First-principles data

pre-perovskite PbTiO3 (space group I4/m), Pb 4f7/2 core level by DFT-HSE06 -> binding energy from the valence band top 134.65 eV
Cu2CdGeSe2S2 (space group C2, #5), 3d5/2 core orbital of germanium by DFT-HSE06 -> binding energy from the valence band top 29.93 eV
Ga4SbAs3 (space group P-43m, #215), 3d core orbital of arsenic, reference: arsenic, in space group 166 by DFT-r2SCAN -> binding energy from the valence band top 40.64 eV, binding energy shift -1.06 eV, initial state part of the shift -1.27 eV, screening part of the shift 0.21 eV
GaVO4 (space group Cmcm, #63), 2p core orbital of vanadium, reference: vanadium, in space group 229 by DFT-r2SCAN -> binding energy from the valence band top 514.36 eV, binding energy shift 2.26 eV, initial state part of the shift 0.25 eV, screening part of the shift 2.01 eV
monoclinic Cu2GeS3, 3d core orbital of germanium, reference: germanium, in space group 227 by DFT-r2SCAN -> binding energy from the valence band top 30.68 eV, binding energy shift 1.32 eV, initial state part of the shift 1.35 eV, screening part of the shift -0.03 eV